DFT results

Crystal	Symmetry	Theory	Result
La3IrAu2	C2/m	r2SCAN meta-GGA	DOS at the Fermi level (SOC included) 0.56 per eV per atom
TaNi2TeSe	Pnma, No. 62	r2SCAN+rVV10	DOS at the Fermi level (SOC included) 0.53 per eV per atom
CaIn6Sn5	Immm, No. 71	r2SCAN meta-GGA	DOS at the Fermi level (SOC included) 0.46 per eV per atom
LaMgPt2Ga	I-4m2, No. 119	r2SCAN meta-GGA	DOS at the Fermi level (SOC included) 0.53 per eV per atom
Ca2Sn3	P4/mbm, No. 127	r2SCAN meta-GGA	DOS at the Fermi level (SOC included) 0.42 per eV per atom
CuTeSe3	P-1, No. 2	r2SCAN+rVV10	DOS at the Fermi level (SOC included) 0.35 per eV per atom
V4Ru3Ir	Pmmm, No. 47	r2SCAN meta-GGA	DOS at the Fermi level (SOC included) 1.09 per eV per atom; E_coh with spin-orbit coupling 5.73 eV per atom
Ra2Ag5AmS6	C2/m, No. 12	r2SCAN meta-GGA	DOS at the Fermi level (SOC included) 0.17 per eV per atom
BaPd4Sn4	I4/m	r2SCAN meta-GGA	DOS at the Fermi level (SOC included) 0.23 per eV per atom
HgCd5O6	C2/m, No. 12	r2SCAN meta-GGA	DOS at the Fermi level (SOC included) 0.05 per eV per atom
AgIr3O9	P2_1/m, No. 11	r2SCAN meta-GGA	DOS at the Fermi level (SOC included) 0.58 per eV per atom
Sr2CuAu3Al4	P-4m2, No. 115	r2SCAN meta-GGA	DOS at the Fermi level (SOC included) 0.47 per eV per atom
Tl5PaS4	C2/m	r2SCAN+rVV10	DOS at the Fermi level (SOC included) 0.31 per eV per atom
ZrTaRu2	Fm-3m	r2SCAN meta-GGA	DOS at the Fermi level (SOC included) 0.73 per eV per atom; E_coh with spin-orbit coupling 6.85 eV per atom
WCrMnGa	F-43m, No. 216	r2SCAN meta-GGA	DOS at the Fermi level (SOC included) 0.76 per eV per atom
BaSr2SnN	P4/mmm, No. 123	r2SCAN+rVV10	DOS at the Fermi level (SOC included) 0.73 per eV per atom